| crystal | symmetry | method | result |
|---|---|---|---|
| C3 Hf1 Ti1 W1 | Imm2, #44 | r2SCAN+SOC | volume of the conventional unit cell (Z = 2) 130.5 Å³; volume per atom 10.87 Å³ |
| In1 Mn8 Zr3 | P3m1, #156 | r2SCAN | volume of the unit cell (12 atoms) 198.1 Å³; volume per atom 16.51 Å³ |
| Cu2 In3 Mg3 Rh1 | P-62m, #189 | MACE-MPA-0 (machine-learned potential) | unit-cell volume 167.2 Å³; number of formula units Z 1 |
| Br6 Cs2 K1 Sc1 | Fm-3m, #225 | r2SCAN | volume of the conventional unit cell (40 atoms) 1523 Å³ |
| rock-salt lanthanum monosulfide | Fm-3m, #225 | PBEsol+D3(BJ) | conventional cell volume (Z = 4) 189.0 Å³ |
| η2-AlCu | C2/m, #12 | r2SCAN | conventional cell volume (Z = 10) 273.5 Å³ |
| ZrSSe | P-6m2 | optB88-vdW | cell volume (Z = 2) 145.8 Å³ |
| phosphorus pentoxide (P₂O₅) | Pmn2₁, #31 | r2SCAN+rVV10 | unit cell volume (42 atoms) 506.9 Å³ |